Simulation summary

r2SCAN+rVV10 gives VK$_{2}$Se$_{2}$S (P$\bar{1}$) a volume of the unit cell (Z = 2) of 348.0 Å³.

r2SCAN gives L10 AlTi a volume of the unit cell (Z = 1) of 32.11 Å³.